Within r2SCAN+rVV10, a (1 0 -1)-oriented Ge3SbSe6 surface (space group P21/m) (terminated by Se over Sb, Se and GeSe and, on the other side, terminated by Se over Ge, Se and Ge) is found to have a mean surface excess energy per unit area of 0.26 J/m² and a mean tensile surface stress τ (in-plane average) of 0.3 N/m. a (0001)-oriented Hf surface (space group P63/mmc) (terminated by Hf over Hf) was studied in r2SCAN, where its mean surface excess energy per unit area equals 1.85 J/m² and its mean tensile surface stress τ (in-plane average) equals 1.6 N/m. Within r2SCAN, the (101) surface of TaNb2Ir (space group P42/mmc) (ending in 2 Nb over TaNb and, on the other side, ending in TaNb over 2 Ir) is found to have a mean surface excess energy per unit area of 3.09 J/m² and a mean tensile surface stress τ (in-plane average) of 2.5 N/m. Within r2SCAN, a (0 1 1)-oriented ordered ScSe0.2S0.8 surface (space group Immm) (terminated by Sc over S, Sc, S, Sc, S, Sc and S and, on the other side, terminated by Se over Sc) is found to have a mean surface excess energy per unit area of 0.81 J/m² and a mean tensile surface stress τ (in-plane average) of 1.3 N/m. Within r2SCAN, a (1 0 0)-oriented antiperovskite InNNi3 surface (terminated by Ni2N over NiIn and, on the other side, terminated by NiIn over Ni2N) is found to have a mean surface excess energy per unit area of 1.29 J/m² and a mean tensile surface stress τ (in-plane average) of 4.5 N/m. A (0 0 1) slab of V-Mo-Fe compound V5MoFe2 (space group I4/mmm) (terminated by VMoFe2 over 4 V and, on the other side, terminated by 4 V over VMoFe2) was studied in r2SCAN, where its mean surface excess energy per unit area equals 2.78 J/m² and its mean tensile surface stress τ (in-plane average) equals 1.1 N/m. Within r2SCAN, a (1 0 1) slab of Zr-Nb-Pd compound Zr2NbPd (space group P4/mmm) (terminated by Nb over Zr and, on the other side, terminated by Zr over Pd) is found to have a mean surface excess energy per unit area of 1.97 J/m² and a mean tensile surface stress τ (in-plane average) of 1.2 N/m.